Calculated properties

rhombohedral MnCo2Ga3Ge2 (manganese cobalt gallium germanide) (space group R-3m, no. 166) / r²SCAN / cell volume (hexagonal axes, 24 atoms) 353.8 Å³
orthorhombic Y4GeBiSe2 (space group Imma, no. 74) / GGA-PBEsol / unit cell volume 812.6 Å³ / number of formula units Z 4
gamma-Nb4N3 / PET-OMat-S (machine-learned potential) / cell volume (14 atoms) 170.9 Å³ / volume per atom 12.20 Å³
cubic Bi2TiAlO6 (bismuth titanium aluminum oxide) (space group Fm-3m, no. 225) / PET-OMat-S (machine-learned potential) / conventional cell volume (40 atoms) 468.4 Å³
orthorhombic InGa2PSb2 (space group Imm2, no. 44) / GGA-PBE / volume of the unit cell (12 atoms) 347.8 Å³
rhombohedral La2CuTe (lanthanum copper telluride) (space group R-3m, no. 166) / r²SCAN / unit cell volume (hexagonal axes, 12 atoms) 377.3 Å³
monoclinic ThZrTiO6 (thorium zirconium titanium oxide) (space group Cm, no. 8) / SG4 / conventional cell volume (18 atoms) 245.0 Å³
tetragonal carbon disulfide (CS2) (space group P42/mnm, no. 136) / r²SCAN+D3(BJ) / cell volume V 159.8 Å³ / number of formula units Z 2
trigonal Mg2SnSb2 (magnesium tin antimonide) (space group P-3m1, no. 164) / r²SCAN+rVV10 / cell volume V 140.4 Å³ / number of atoms in the cell 5 / volume per atom 28.09 Å³
tetragonal Zn4P2S (space group P4/mmm, no. 123) / PET-MAD-S 1.6 (machine-learned potential) / volume of the unit cell 125.0 Å³ / number of atoms in the cell 7
trigonal ZrMoN2 (zirconium molybdenum nitride) (space group P-3m1, no. 164) / GGA-PBEsol / volume of the conventional unit cell 43.41 Å³ / number of atoms in the cell 4
tetragonal Rb5NaO2Te (space group P4/mmm, no. 123) / SevenNet-l3i5 (machine-learned potential) / unit cell volume (Z = 1) 326.7 Å³
trigonal In5AlN3As3 (space group P3m1, no. 156) / r²SCAN / unit cell volume (Z = 1) 246.6 Å³
hcp yttrium (space group P63/mmc, no. 194) / GGA-PBE / volume of the unit cell 65.64 Å³ / number of atoms in the cell 2 / volume per atom 32.82 Å³
orthorhombic CuAl intermetallic (space group Pmmn, no. 59) / EAM (force field) (remark: doubtful: it relaxed to a cell whose proportions differ from the given one's by over 8%) / unit cell volume (4 atoms) 58.09 Å³
rhombohedral BaPb3 intermetallic (space group R-3m, no. 166) / GGA-PBEsol / volume of the unit cell (hexagonal axes, 36 atoms) 1169 Å³